| Formula | Space group | Method | Remark | Magnetic moment [μB/atom] |
|---|---|---|---|---|
| LaLiTe₂ | R-3m | r2SCAN+rVV10 | - | 0.00 |
| chalcopyrite In₀.₅Ga₀.₅P | - | r2SCAN+rVV10 | - | 0.00 |
| Ba₃NSn | P4/mmm | DFT (PBE) | - | 0.08 |
| B2 HNa | - | r2SCAN meta-GGA | - | 0.00 |
| Al₂GeSe₄ | P1 | r2SCAN+rVV10 | - | 0.00 |
| Hf2Ge3Te | Cmcm | r2SCAN meta-GGA | - | 0.00 |
| AlLi₂O₆Re | R3 | r2SCAN meta-GGA | - | 0.00 |
| H₃Ni₂Ta₂ | Cm | r2SCAN meta-GGA | - | 0.00 |
| NiSiP2 | P-4m2 | r2SCAN meta-GGA | - | 0.00 |
| ordered CsRb₀.₅K₀.₅RuO₄ | P-3m1 | r2SCAN meta-GGA | - | 0.00 |
| InPO4·H2O | P-1 | r2SCAN meta-GGA | - | 0.00 |
| HRa₂ | P3m1 | r2SCAN+rVV10 | - | 0.24 |
| Cu₄EuPd | P-6m2 | r2SCAN meta-GGA | - | 1.17 |
| Ni₄ThZn | P-6m2 | DFT (PBEsol) | - | 0.00 |
| K₂MnO₄ | Pnma | r2SCAN+U | the magnetic order is undecided | 0.14 |
| CuTeTl | P2₁3 | r2SCAN+rVV10 | - | 0.00 |